First-principles data

With DFT (PBE), we obtain for HfO8Sn2Ti (space group P3m1, trigonal) a volume of the conventional unit cell of 341.6 Å³ and a number of formula units Z of 1.
With DFT (PBE), we obtain for rock salt SeSn a volume of the conventional unit cell of 221.0 Å³ and a number of atoms in the cell of 8.
Calculations on C3Nb2Ta (space group Cm, monoclinic) with SevenNet-0 (machine-learned potential) yield a volume of the conventional unit cell (Z = 4) of 272.3 Å³.
Calculations on Al3InP4 (space group P-43m, cubic) with GFN1-xTB (tight binding) yield a volume of the conventional unit cell of 181.1 Å³ and a number of atoms in the cell of 8.
Calculations on CuFPPb (space group P4/mmm, tetragonal) with WC yield a volume of the conventional unit cell (Z = 1) of 73.48 Å³.
With PET-OMAD-S (machine-learned potential), we obtain for Cd2P2Sr (space group C2/m, monoclinic) a volume of the conventional unit cell of 231.2 Å³ and a number of atoms in the cell of 10.
With DFT (r2SCAN), we obtain for Al2Cr3Mn (space group P4mm, tetragonal) a volume of the conventional unit cell of 81.90 Å³ and a number of atoms in the cell of 6.
With hybrid DFT (HSE06), we obtain for cubic O3SrTi a volume of the conventional unit cell (5 atoms) of 59.05 Å³.
Calculations on Ag2PbSe3 (space group Cmc2_1, orthorhombic) with DFT (r2SCAN) yield a volume of the conventional unit cell (Z = 4) of 694.4 Å³.
Calculations on Br2ILi (space group P6_3/mmc, hexagonal) with DFT (PBEsol) yield a volume of the conventional unit cell of 242.6 Å³ and a number of atoms in the cell of 8.
With DFT-LDA, we obtain for CFKO3Sr (space group P-6m2, hexagonal) a volume of the conventional unit cell of 104.8 Å³ and a number of atoms in the cell of 7.
With r2SCAN+rVV10, we obtain for CaIr2ScTa (space group I-4m2, tetragonal) a volume of the conventional unit cell (Z = 2) of 207.1 Å³ and a volume per atom of 20.71 Å³.
Calculations on Cu with DFT-LDA yield a volume of the conventional unit cell of 43.54 Å³ and a number of atoms in the cell of 4.
Calculations on Cd3S2Se (space group I-4m2, tetragonal) with PET-OMat-S (machine-learned potential) yield a volume of the conventional unit cell (Z = 2) of 328.3 Å³ and a volume per atom of 27.36 Å³.
Calculations on Ag2GeTe3 (space group Cc, monoclinic) with SevenNet-0 (machine-learned potential) yield a volume of the conventional unit cell (24 atoms) of 778.0 Å³ and a volume per atom of 32.42 Å³.
With SevenNet-0 (machine-learned potential), we obtain for Ge2O8SiSn (space group P2, monoclinic) a volume of the conventional unit cell of 117.2 Å³ and a number of atoms in the cell of 12.
With DFT (r2SCAN), we obtain for OSr2Te (space group P4/nmm, tetragonal) a volume of the conventional unit cell (8 atoms) of 218.0 Å³.
Calculations on AgAlHg2Se4 (space group I-42m, tetragonal) with hybrid DFT (HSE06) yield a volume of the conventional unit cell (Z = 2) of 433.0 Å³.
Calculations on Y2InS (space group R-3m) with SOGGA yield a volume of the conventional unit cell (hexagonal axes) of 287.1 Å³, a number of formula units Z of 3 and a volume per atom of 23.92 Å³.
Calculations on Pd2Sc4Zn (space group R-3m, rhombohedral) with DFT (r2SCAN) yield a volume of the conventional unit cell (hexagonal axes, 21 atoms) of 417.5 Å³.
Calculations on AgCo2Ta (space group P4/mmm, tetragonal) with OFR2 yield a volume of the conventional unit cell of 54.19 Å³ and a number of atoms in the cell of 4.
Calculations on In5Si2 (space group P-3m1) with DFT (r2SCAN) yield a volume of the conventional unit cell (Z = 1) of 182.8 Å³ and a volume per atom of 26.12 Å³.
Calculations on F2OSr2 (space group Cmmm, orthorhombic) with DFT (PBEsol) yield a volume of the conventional unit cell (Z = 2) of 166.7 Å³.
With DFT-LDA, we obtain for RuRhP (space group F-43m) a volume of the conventional unit cell of 163.1 Å³ and a number of atoms in the cell of 12.